Formula	Space group	Case	Theory	Mean ε_trans [%]
trigonal Mg2S4Si	P-3m1	+2% uniaxial strain along [11-20]	DFT-HSE06	-0.551